Computed values

Sr3YCr2O8 in P1 was studied in r2SCAN+U and HSE06, where its longitudinal e_max equals 0.73 C m⁻², its effective d33 along the optimum direction equals 3.7 pC/N, its maximum shear piezoelectric coefficient d equals 6.0 pC/N, its hydrostatic charge coefficient dh (absolute value) equals 3.0 pC/N, its maximum longitudinal piezoelectric voltage coefficient g33* equals 20.4 mV m/N and its maximum k_t² equals 1.3 %.